DFT results

Within PBEsol, quasi-harmonic to first order, at constant pressure, with the electrons' part, if any, antifluorite beryllium carbide (Be2C) is found to have a heat capacity at constant pressure at 300 K by PBEsol of 39.0 J/(mol K). When it is measured, the heat capacity is 42 J/(mol K) (293 K). Within PBEsol, quasi-harmonic to first order, at constant pressure, O1 Os1 P1 Th1 (P4/nmm, tetragonal) is found to have a heat capacity at constant pressure at 300 K by PBEsol of 90.4 J/(mol K). Nd1 Ni4 Sc1 (F4̄3m, cubic) was studied in PBEsol, quasi-harmonic to first order, at constant pressure, with the electrons' part, if any, where its heat capacity at constant pressure at 300 K by PBEsol equals 147.0 J/(mol K). Within PBEsol, quasi-harmonic to first order, at constant pressure, Hf1 Os1 P1 (P6̄2m, hexagonal) is found to have a heat capacity at constant pressure at 300 K by PBEsol of 70.8 J/(mol K).